Computed values

In₃Se₂S₂ (#74) was studied in DFT (r2SCAN), where its unit cell volume (Z = 4) equals 722.7 Å³.

ReMoPAs₃ (#8) was studied in DFT (PBEsol), where its unit cell volume equals 190.0 Å³ and its number of atoms in the cell equals 12.

Within r2SCAN+U+rVV10, cupric chromate (CuCrO₄) (#63) is found to have a unit cell volume of 557.3 Å³ and a number of formula units Z of 8.

Within WC, Ba₂ZrSnO₆ (#225) is found to have a unit cell volume (40 atoms) of 579.9 Å³.

In₄Sb₃Se (#25) was studied in SevenNet-l3i5 (machine-learned potential), where its unit cell volume (8 atoms) equals 231.0 Å³ and its volume per atom equals 28.87 Å³.

Within PET-OMat-S (machine-learned potential), Al₂AsP (#115) is found to have a unit cell volume of 88.62 Å³ and a number of formula units Z of 1.

Within r2SCAN+rVV10, Tl₃W₂Cl₉ (#160) is found to have a unit cell volume (hexagonal axes, Z = 3) of 1055 Å³.

CdZn₄STe₄ (#82) was studied in DFT (PBEsol), where its unit cell volume equals 539.0 Å³ and its number of formula units Z equals 2.